Computed values

Crystal, Symmetry, Functional, Remark, Result
MnNiZn₆, P4/mmm, PET-OMat-S (machine-learned potential), -, cell volume V (Z = 1) 106.4 Å³
Na₆InF₁₂, R-3, r2SCAN meta-GGA, -, "cell volume (hexagonal axes, Z = 3) 790.0 Å³; volume per atom 13.86 Å³"
V3Cr3Sb2, R32, r2SCAN meta-GGA, "doubtful: a missing or small moment may come from starting with too little spin, or none", unit-cell volume (hexagonal axes) 336.0 Å³; number of atoms in the cell 24; volume per atom 14.00 Å³
HgCdSeTe, P3m1, r2SCAN meta-GGA, -, cell volume (8 atoms) 259.1 Å³; volume per atom 32.39 Å³
t-ZrO₂, -, GGA-PBE, -, unit cell volume 69.28 Å³; number of formula units Z 2
AlN, F-43m, r2SCAN meta-GGA, -, cell volume V (Z = 4) 83.28 Å³
AlVO4, Cmmm, r2SCAN meta-GGA, -, volume of the conventional unit cell (Z = 2) 110.9 Å³; volume per atom 9.242 Å³
KRb₃Sr₄Bi₄, I4mm, optPBE-vdW, -, volume of the unit cell 1140 Å³; number of formula units Z 2